Computed values

Formula	Symmetry	Theory	Ag<sub>2</sub>HgSnS<sub>2</sub>Se<sub>2</sub>–Ag<sub>2</sub>HgSnS<sub>2</sub>Te<sub>2</sub> mixing energy (Fmm2 endmembers as reference) [meV/atom]
monoclinic SnHgAg<sub>2</sub>S<sub>2</sub>TeSe	#8	r²SCAN+D3(BJ)	-1.494